Task: estimate the r²SCAN result for Ba₂Au₃AlSn₄ intermetallic [P4̄m2].
Answer: C_abs/V of a small sphere in water (400–700 nm) 15 μm²/μm³ and C_abs/V of a small sphere in water (700–1350 nm) 7.3 μm²/μm³

Q: What does r²SCAN+rVV10 with HSE06 band edges give for K₂HgO₂(001) (I4/mmm) on a CdZnTe₂(001) (P4̄m2) [zincblende (100)] substrate?
A: The VBO (K₂HgO₂ relative to CdZnTe₂) is -0.91 eV and the CBO (K₂HgO₂ relative to CdZnTe₂) is 0.85 eV.

Task: estimate the r²SCAN result for lanthanum nickel phosphide (LaNiP) [I4₁md].
Answer: mean Bader atomic volume of lanthanum 20.7 Å3, mean Bader atomic volume of nickel 15.4 Å3 and mean Bader atomic volume of phosphorus 21.2 Å3

Q: What does r²SCAN+U give for SrTi₃B₄O₁₂ [C2]?
A: The elastic modulus c44 is 33.5 GPa, the elastic modulus c55 is 65.5 GPa, the elastic modulus c66 is 90.0 GPa, the elastic modulus c15 is -28.7 GPa, the elastic modulus c25 is -21.9 GPa and the elastic modulus c35 is -52.1 GPa.